First-principles data

1. Ag₄TaNb₃O₁₂ (space group #229): r²SCAN+rVV10 (remark: doubtful: the cell and its end members may not have kept one structure) mixing enthalpy with respect to Pm3̄m AgTaO₃ and Pm3̄m AgNbO₃ 0.257 meV/atom